First-principles data

ScTa4C5 (R-3m, #166) was studied in r2SCAN meta-GGA, where its volume of the unit cell (hexagonal axes, Z = 3) equals 339.9 Å³. Within DFT-LDA, CoGe2 (Cmmm, #65) is found to have a volume of the unit cell of 166.8 Å³ and a number of atoms in the cell of 12. Within r2SCAN meta-GGA, ScZr2N3 (P-3m1) is found to have a volume of the unit cell (Z = 1) of 70.98 Å³ and a volume per atom of 11.83 Å³. Within r2SCAN meta-GGA, Y2Pd2Si (C2/c, #15) is found to have a volume of the unit cell of 397.8 Å³ and a number of atoms in the cell of 20. K2VBr4 (Cmmm) was studied in r2SCAN+U, where its volume of the unit cell equals 515.5 Å³ and its number of formula units Z equals 2. Within DFT (PBE), alpha-Mg is found to have a volume of the unit cell of 45.63 Å³, a number of atoms in the cell of 2 and a volume per atom of 22.82 Å³. Within HSE06 hybrid DFT, Mg2Ga3AlN4 (P3m1) is found to have a volume of the unit cell of 114.9 Å³ and a number of formula units Z of 1. Nd3Co11B4 (P6/mmm) was studied in r2SCAN meta-GGA, where its volume of the unit cell equals 220.3 Å³ and its number of formula units Z equals 1. Within r2SCAN meta-GGA, TcGe (P213) is found to have a volume of the unit cell (8 atoms) of 116.1 Å³. Zr2VCN (C2, #5) was studied in MACE-MPA-0 (machine-learned potential), where its volume of the unit cell equals 265.0 Å³, its number of atoms in the cell equals 20 and its volume per atom equals 13.25 Å³. Within MACE-MPA-0 (machine-learned potential), AgCu2AsSO3 (Cm, #8) is found to have a volume of the unit cell (Z = 2) of 233.2 Å³ and a volume per atom of 14.58 Å³. half-Heusler LiAuSb was studied in DFT (PBE), where its volume of the unit cell equals 260.9 Å³ and its number of formula units Z equals 4. Within r2SCAN meta-GGA, TiGe (F-43m, #216) is found to have a volume of the unit cell of 197.7 Å³ and a number of formula units Z of 4. Zn8S4Te3Se (P3m1, #156) was studied in DFT (PBE), where its volume of the unit cell equals 384.1 Å³, its number of formula units Z equals 1 and its volume per atom equals 24.01 Å³. Within r2SCAN+U, VPoCl6 (P-31m, #162) is found to have a volume of the unit cell of 240.4 Å³ and a number of formula units Z of 1. Within r2SCAN meta-GGA, HfTa2N2 (R-3m, #166) is found to have a volume of the unit cell (hexagonal axes, Z = 3) of 189.8 Å³.